formula, symmetry, observed, method, result
chalcopyrite-type NaPN2, -, -, DFT (r2SCAN), refractive indices for light polarised (across c) 1.950; refractive indices for light polarised (along c) 1.935
AgCd2AlTe4, "I-42m, #121", -, r2SCAN and r2SCAN+rVV10, refractive indices for light polarised (across c) 2.749; refractive indices for light polarised (along c) 2.735
ekanite (Ca2ThSi8O20), -, "refractive index 1.58 (ekanite, single crystal, at 589 nm, in the basal plane), refractive index 1.568 (ekanite, single crystal, at 589 nm, along c, natural crystalline, non-metamict)", DFT (r2SCAN), refractive indices for light polarised (across c) 1.625; refractive indices for light polarised (along c) 1.611
barium gallate, "Ama2, #40", -, DFT (r2SCAN), refractive indices for light polarised (along a) 1.783; refractive indices for light polarised (along b) 1.809; refractive indices for light polarised (along c) 1.796
BaSrMgBi2, "Cmc21, #36", -, DFT (r2SCAN), refractive indices for light polarised (along a) 3.227; refractive indices for light polarised (along b) 3.195; refractive indices for light polarised (along c) 3.180
La3ScO6, "Cmc21, #36", -, DFT (r2SCAN), refractive indices for light polarised (along a) 2.023; refractive indices for light polarised (along b) 2.017; refractive indices for light polarised (along c) 2.038
C5H9DyN2O8, "C2221, #20", -, DFT (r2SCAN), refractive indices for light polarised (along a) 1.576; refractive indices for light polarised (along b) 1.614; refractive indices for light polarised (along c) 1.540
lithium dihydrogen arsenate, "Pna21, #33", -, DFT (r2SCAN), refractive indices for light polarised (along a) 1.535; refractive indices for light polarised (along b) 1.552; refractive indices for light polarised (along c) 1.564
InNbB2O6, "Pmn21, #31", -, DFT (r2SCAN), refractive indices for light polarised (along a) 2.010; refractive indices for light polarised (along b) 1.995; refractive indices for light polarised (along c) 1.961
KLiN2H4S2O6, "P21, #4", -, DFT (r2SCAN), refractive indices for light polarised (at θ = 3° from z and φ = 180° from x) 1.495; refractive indices for light polarised (along b) 1.498; refractive indices for light polarised (at θ = 87° from z and φ = 0° from x) 1.502
SrLa3MgAlO8, "Amm2, #38", -, DFT (r2SCAN), refractive indices for light polarised (along a) 2.045; refractive indices for light polarised (along b) 2.037; refractive indices for light polarised (along c) 2.102
barium platinate, "P63mc, #186", -, DFT (r2SCAN), refractive indices for light polarised (across c) 1.966; refractive indices for light polarised (along c) 2.519
MgZnTe2, P3m1, -, r2SCAN and r2SCAN+rVV10, refractive indices for light polarised (across c) 2.518; refractive indices for light polarised (along c) 2.483
MgBe2Te3, "Cc, #9", -, r2SCAN and r2SCAN+rVV10, refractive indices for light polarised (along b) 2.507
Al3AsSe3, "Cm, #8", -, DFT (r2SCAN), refractive indices for light polarised (at θ = 25° from z and φ = 0° from x) 2.448; refractive indices for light polarised (at θ = 65° from z and φ = 180° from x) 2.466; refractive indices for light polarised (along b) 2.475
Y2Cu2O2SeS, P4mm, -, DFT (r2SCAN), refractive indices for light polarised (across c) 2.665; refractive indices for light polarised (along c) 2.448